Simulation summary

When In$_3$GaN$_4$ (space group C2/m) is calculated with PET-MAD-S 1.6 (machine-learned potential), the volume of the unit cell (32 atoms) is 378.5 Å³ and the volume per atom is 11.83 Å³.
We ran SevenNet-0+D3(BJ) (machine-learned potential) on Ce$_2$HfO$_6$ (space group P$\bar{3}$m1) and found that its volume of the unit cell (9 atoms) is 112.0 Å³.
We ran RPBE on AlGa2 (space group Fm-3m) and found that its volume of the unit cell is 250.4 Å³ and its number of atoms in the cell is 12.
We ran PET-OMAD-S (machine-learned potential) on Ge$_5$Sn$_7$ (space group P3m1) and found that its volume of the unit cell (12 atoms) is 354.9 Å³.
When Cs$_2$Rb$_2$OAt$_2$ (space group I4/mmm) is calculated with r2SCAN, the volume of the unit cell (Z = 2) is 634.9 Å³.
We ran r2SCAN+U on Sr$_2$CrVO$_6$ (space group P6$_3$mc) and found that its volume of the unit cell (Z = 2) is 240.2 Å³.
We ran r2SCAN on LuCo$_2$Si$_2$ (space group I4/mmm) and found that its volume of the unit cell (10 atoms) is 138.9 Å³.
We ran PBEsol on In2ScGaO6 (space group P-6m2) and found that its volume of the unit cell (Z = 1) is 121.5 Å³ and its volume per atom is 12.15 Å³.
We ran r2SCAN+SOC on InGa$_3$Sb$_2$As$_2$ (space group R3m) and found that its volume of the unit cell (hexagonal axes) is 653.8 Å³ and its number of formula units Z is 3.
We ran r2SCAN+D3(BJ) on CuAu-type InCuS$_2$ and found that its volume of the unit cell (Z = 1) is 83.55 Å³ and its volume per atom is 20.89 Å³.
When zinc silicon nitride (space group P3m1) is calculated with PBE+D3, the volume of the unit cell is 42.50 Å³ and the number of formula units Z is 1.
We ran r2SCAN on YScN2 (space group C2/m) and found that its volume of the unit cell (24 atoms) is 314.4 Å³ and its volume per atom is 13.10 Å³.
When stishovite (silica) (space group P4$_2$/mnm) is calculated with PBE, the volume of the unit cell (Z = 2) is 48.33 Å³.
We ran r2SCAN+D4 on Y$_2$ScO$_3$Cl$_3$ (space group Cmme) and found that its volume of the unit cell (36 atoms) is 596.5 Å³ and its volume per atom is 16.57 Å³.
We ran PBEsol on Rb$_3$ClBr$_2$ (space group P$\bar{3}$m1) and found that its volume of the unit cell (6 atoms) is 229.9 Å³.
When InNbS$_2$ (space group P$\bar{6}$m2) is calculated with rev-vdW-DF2, the volume of the unit cell (Z = 1) is 83.36 Å³.